Simulation summary

When a Ni dopant on a Ge site (Ni_Ge) in BeGeAs2 in #122 is calculated with r2SCAN with HSE06 band edges, the emission width at 300 K (hole capture at charge -2) is 0.20 eV.

When the (1 1 0) surface of LaAl3O6 in #15 (O termination above LaAlO2, from the bulk band edges) is calculated with r2SCAN, the surface ionization energy is 8.3 eV.

We ran HSE06 on Sr2MgAsPO8 in R3m and found that its theoretical band gap is 5.6 eV.

When a Sr vacancy (V_Sr) in Sr2CaO3 in #164 is calculated with r2SCAN with HSE06 band edges, the unpaired electrons (charge -1) is 1 and the unpaired electrons (charge -2) is 0.00.

When LaScAl4 in #51 is calculated with PBEsol, the density of states within about 0.4 eV of the Fermi level is 0.567 states/eV per atom.

We ran r2SCAN+U on TlUV2O8 in #164 and found that its magnetisation is 0.052 T.

When Ba2LaSbO6 in #225 is calculated with PBEsol, the formation energy is -2.7 eV per atom.

When CuHg2AlTe4 in Pmn21 is calculated with r2SCAN+rVV10, the isochoric specific heat at 298 K is 0.191 J/(g K).

When Fm-3m KCl(100) on Fm-3m HfO2(111) is calculated with r2SCAN+rVV10, the work of separation is 0.350 J/m², the shortest distance across is 2.64 Å and the interface dipole is -1.27 eV.

When Cs6AlSb3 in P21/m (at 300 K) is calculated with r2SCAN+rVV10, the cubic forces at classical thermal displacements percent of harmonic is 25, the four phonon percent of heat carrying phonons scattering is 13 and the tunnelling percent of conductivity is 27.

We ran r2SCAN on the (11-3) surface of Pr2CuSi2 in C2/m and found that its surface energy is 1.1 J/m².

When Hf on Si's site next to interstitial H in alpha-quartz SiO2 in P3221 is calculated with HSE06, the net spin moment (charge +1) is 0 μB and the net spin moment (charge -1) is 0 μB.

We ran r2SCAN on FeGeOSe in Pca21 and found that its mean Bader basin volume (Fe) is 12.9 Å³, its mean Bader basin volume (Ge) is 20.4 Å³, its mean Bader basin volume (O) is 14.4 Å³ and its mean Bader basin volume (Se) is 28.8 Å³.

We ran N12-SX on ordered Na0.5Rb0.5Te0.5Se0.5 in #156 and found that its volume is 38 Å³ per atom.

When ZrRu2O6 in #31 is calculated with PET-OMat, harmonic, on a structure that the potential relaxed and DFT didn't, the lowest optical phonon at Γ (negative if imaginary) by a learned potential is 32 cm⁻¹, the highest phonon at Γ without the LO shift by a learned potential is 766 cm⁻¹, the lowest phonon among the waves that double the cell (negative if imaginary) by a learned potential is 15 cm⁻¹, the most imaginary phonon (negative, or 0 if there is none) by a learned potential is 0 cm⁻¹, the top of the phonon spectrum by a learned potential is 780 cm⁻¹ and the mean phonon frequency by a learned potential is 380 cm⁻¹.

When Ba8Si in #139 is calculated with r2SCAN, the formation energy is 0.0 eV per atom.

We ran r2SCAN+rVV10 on the (4 0 1) surface of Sb2TeSe2 in #12 and found that its surface energy is 0.2 J/m².

We ran HSE12s on the (1 1 0) surface of MnAl in #221 (slab thickness = 6.2 Å) and found that its work function is 4.3 eV.

We ran r2SCAN+rVV10 on LiBiHg2S4 in #121 and found that its quadrupole coupling size (Bi) is 19.4 MHz, its highest NQR line (Bi) is 3.23 MHz, its field gradient Vzz (S) is -6.68 ×10²¹ V/m², its field gradient's asymmetry (S) is 0.21, its quadrupole coupling size (S) is 11.2 MHz and its highest NQR line (S) is 5.64 MHz.

When Ba2In2SnBi4 in #12 is calculated with r2SCAN+rVV10, the plasma frequency is 3.49 eV, the rms Fermi velocity is 6.26 ×10⁵ m/s, the resistivity times mean free path is 27.7 ×10⁻¹⁶ Ω m², the lowest plasma frequency is 1.90 eV, the highest plasma frequency is 4.56 eV and the resistivity times mean free path along best axis is 16.5 ×10⁻¹⁶ Ω m².

We ran r2SCAN+U on W4O4(PO4)5 in #9 and found that its mean Bader basin volume (W) is 9.2 Å³, its mean Bader basin volume (P) is 2.7 Å³ and its mean Bader basin volume (O) is 15.7 Å³.

When Sr6CaHf(BO3)6 in #148 is calculated with r2SCAN shifted to the HSE06 gap, the onset of direct absorption at 1 per μm is 6.68 eV, the theoretical onset above band gap is 0.22 eV, the onset of direct absorption at 10 per μm is 6.82 eV, the direct absorption at 589 nm is 0.00 per μm and the efficiency of an ideal solar cell 0.5 μm thick by direct absorption is 0.0 %.

We ran r2SCAN+rVV10 on C3H6O2 in P21/c and found that its energy above hull is 90 meV/atom, its cohesive energy is 4.44 eV/atom and its density is 1.36 g/cm³.

We ran r2SCAN on Rb5SiO4(OH) in #12 and found that its electrons per atom (filled shells, Rb 4p) is 6.0, its band centre from the valence band top (filled shells, Rb 4p) is -10.20 eV, its electrons per atom (filled shells, H 1s) is 0.3, its band centre from the valence band top (filled shells, H 1s) is -5.20 eV, its electrons per atom (filled shells, Si 3p) is 0.9 and its band centre from the valence band top (filled shells, Si 3p) is -2.89 eV.

We ran PBEsol+SOC on Fe2Pt in P-3m1 and found that its density of states within about 0.2 eV of the Fermi level is 1.228 states/eV per atom, its largest spin moment on one atom is 2.810 μB and its largest orbital moment on one atom, in size is 0.101 μB.

When FeNiIrZn in #119 is calculated with r2SCAN, the mean Bader charge (Fe) is 0.68 e, the mean Bader charge (Ni) is -0.03 e, the mean Bader charge (Ir) is -1.05 e and the mean Bader charge (Zn) is 0.41 e.

When SnTaNbO6 in #8 is calculated with r2SCAN, the formation energy is -2.6 eV per atom.

We ran r2SCAN on HfFeIr4Zn2 in #123 and found that its site moments (Hf) is -0.05 μB, its site moments (Fe) is 3.40 μB and its site moments (Ir) is 0.26 μB.

When Ba4PtCu in #10 is calculated with r2SCAN+rVV10, the states at the Fermi level per eV per atom of its element (Ba 5d) is 0.81, the states at the Fermi level per eV per atom of its element (Pt 5d) is 0.046 and the states at the Fermi level per eV per atom of its element (Cu 3d) is 0.022.

When Gd2WO6 in P2/c is calculated with r2SCAN and HSE06, the electronic permittivity is 4.34, the ionic permittivity is 17.1, the refractive index is 2.08, the birefringence is 0.090, the reflectance below the gap is 0.123 and the electronic polarisability is 14.6 Å³ per formula unit.

When a S vacancy (V_S) in PbFCl-type NdSF is calculated with DD-RSH-CAM (remark: further charges may be stable; 4f levels left out), the transition level above valence band (+2/+1) is 2.50 eV and the transition level below conduction band (+2/+1) is 0.14 eV.

When Na3Ti2VO6 in P-1 is calculated with r2SCAN+U, the electron mass (at 17° from [11−1]) is 15 m_e, the electron mass (at 2° from [1−11]) is 22 m_e and the electron mass (at 13° from [011]) is 43 m_e.